InSc5Y2N8 (space group P4/mmm)
functional: DFT (PBEsol)
conventional cell volume: 195.0 Å³
number of atoms in the cell: 16
volume per atom: 12.19 Å³

Ta6SeS (space group Pm-3)
functional: r²SCAN+SOC
unit cell volume: 134.2 Å³
number of formula units Z: 1

Ru5NiPt2 (space group C2/m)
functional: MACE-MPA-0 (machine-learned potential)
cell volume (16 atoms): 223.9 Å³

Pb6SSe2Te3 (space group C2)
functional: DFT (PBE)
cell volume V: 775.6 Å³
number of formula units Z: 2